crystal; symmetry; system; theory; remark; result; expt.
B3 magnesium selenide; -; -; a thermal average over PBEsol's bands (fitted to HSE06's, with spin-orbit coupling); -; holes' conductivity mass on HSE06's bands 1.351 mₑ; -
Cd₂O₃Zn; Imm2; Al_{Zn}; HSE06; further charges may be stable; "transition level above valence band (+1/0) 1.25 eV; transition level below conduction band (+1/0) 0.01 eV"; -
AlBCu₂S₄; I-4; (110) surface plane, terminated by S over CuAl, from the bulk band edges; HSE06; -; surface electron affinity 3.2 eV; -
Au₂CuPd₅; Pbam; V_{Pd}× (site 1 of 3), 32-atom host supercell, chemical potentials taken from the elemental phases; r2SCAN+SOC; doubtful: it includes the strain energy of another functional's geometry; defect formation energy 1.2 eV; -
neptunium triiodide; Cmcm; -; r2SCAN+rVV10; -; net moment 0.0 μB per atom; -
Zn2TeSe; R3m; F on Te's site, in the growth that favours it most; r2SCAN+rVV10 with HSE06 band edges; -; "formation energy with Fermi level at valence band top (charge +1) 0.53 eV; formation energy with Fermi level at valence band top (charge -1) 2.98 eV"; -
FeV₆W; Amm2; -; r2SCAN; -; log moment slope with log volume 6.90; -
vacancy-ordered double perovskite potassium hexabromoosmate; -; -1% [111] uniaxial strain; PBEsol; -; calculated band gap 0.0 eV; -
La6Si2BiTe3; C2/m; -; r2SCAN+rVV10; -; "mean Bader basin volume (La) 24.5 Å³; mean Bader basin volume (Si) 38.4 Å³; mean Bader basin volume (Bi) 44.2 Å³; mean Bader basin volume (Te) 44.0 Å³"; -
BaS₃U; Imma; -; HSE06; -; calculated band gap 2.1 eV; -
zinc telluride; P6₃mc; Zn_{Te}, Wyckoff position 2b at (1/3, 2/3, 0.22); r2SCAN+rVV10 with HSE06 band edges; -; "transition level above valence band (-1/-2) 1.82 eV; transition level below conduction band (-1/-2) 0.51 eV"; -
As₂Ga₅P₂Sb; C2; (100) surface plane, slab thickness = 17.9 Å; PBEsol; -; surface energy 1.0 J/m²; -
C₁₂H₇CuF₅N; P-1; -; r2SCAN+rVV10; -; "electrons per atom (filled shells, C 2p) 2.5; band centre from the valence band top (filled shells, C 2p) -5.78 eV; electrons per atom (filled shells, F 2p) 5.0; band centre from the valence band top (filled shells, F 2p) -7.01 eV"; -
cuprous oxide; I4₁/amd; -; r2SCAN; -; calculated band gap 0.4 eV; Cu2O (phase not stated): band gap = 2.1 eV (298 K, from conductivity slope or optical absorption edge, not stated which)
CaO₇U₂; R-3m; -; r2SCAN; -; "energy above hull 33 meV/atom; cohesive energy 6.64 eV/atom; density 8.17 g/cm³; formation energy with spin-orbit coupling -3.393 eV/atom"; -
O₆Rb₃Ru₂; R3; -; HSE06; -; calculated least direct gap 1.58 eV; -
GaNbTa₂; P4/mmm; -; r2SCAN; -; "electrons per atom (filled shells, Ta 5d) 3.9; band centre from the Fermi level (filled shells, Ta 5d) -2.21 eV; electrons per atom (filled shells, Nb 4d) 4.4; band centre from the Fermi level (filled shells, Nb 4d) -2.09 eV; electrons per atom (filled shells, Ga 4s) 1.0; band centre from the Fermi level (filled shells, Ga 4s) -7.52 eV"; -
Cr₂MnPt₉; P4/mmm; -; r2SCAN; -; volume 15 Å³ per atom; -
CaNiO₇P₂; P-1; -; r2SCAN+U; -; "energy above hull 6 meV/atom; density 3.65 g/cm³"; -
BiInSn; Pnma; -; r2SCAN; -; energy of formation 0.1 eV per atom; -
CoPTi; Pnma; (101) surface plane, spin polarisation off; r2SCAN; -; work function 3.8 eV; -
C₃Sc₄; I-43d; -; Boltzmann equation in r2SCAN+rVV10; -; "share of the lattice thermal conductivity that is tunnelling between modes at 300 K by the Boltzmann equation in r2SCAN 7.00 %; ratio of the best direction's lattice thermal conductivity to the worst's at 300 K by the Boltzmann equation in r2SCAN 1.00; mean width of the phonons, as a share of their frequency, at 300 K by the Boltzmann equation in r2SCAN 1.00 %; mean lattice thermal conductivity in r2SCAN with dispersion forces at 300 K 11.32 W/(m K)"; -
AgAsLi₂O₄; I-42m; -; r2SCAN; -; "electron mass (in the ab plane) 0.40 m_e; electron mass (along c) 0.41 m_e"; -
CrO₈VY₂; F222; -; r2SCAN+U; -; magnetisation 0.073 T; -
Ba2Pt2Al; C2/c; -; r2SCAN; -; resistivity times mean free path along worst axis 64.8 ×10⁻¹⁶ Ω m²; -
TaN(10-10) [P-6m2] on CuNbO₃(110); -; -; r2SCAN+rVV10; this method failed a lab check: work of separation; work of separation 1.67 J/m²; -
GdScBr6; C2; -; r2SCAN+rVV10; -; "highest phonon frequency 278 cm-1; highest longitudinal phonon frequency at gamma 278 cm-1; mean phonon frequency 119 cm-1; Debye temperature of the mean phonon frequency 228 K; widest phonon gap 48 cm-1; zero point energy 22.1 meV/atom"; -
Cs2NaCrF6; R-3m; (01-12) surface, ending in Cs over F; r2SCAN+U; -; surface energy 0.3 J/m²; -
YF₃(101) on cubic C(110), coincidence cell 3; -; -; r2SCAN+rVV10; -; shortest distance across 2.61 Å; -
In₀.₇₃₃Y₀.₂₆₇Te; Fm-3m; substitutionally disordered alloy; r2SCAN+rVV10; -; "mixing energy -53.3 meV/atom; interaction parameter -0.545 eV per shared site; density 6.22 g/cm³; volume above Vegard's law 6.8 %"; -
non-crystalline aluminum-nitrogen (50 at.% Al and 50 at.% N); -; Bᵢ, arithmetic mean over sites; HSE06; "this method failed its lab check in oxides; a learned potential made the glass"; effective correlation energy U (charge +2) -0.53 eV; -
C₁₄H₂₂I₂N₂O₄PtS₂; P-1; -; r2SCAN+rVV10; -; "electrons per atom (filled shells, I 5p) 5.4; band centre from the valence band top (filled shells, I 5p) -1.23 eV"; -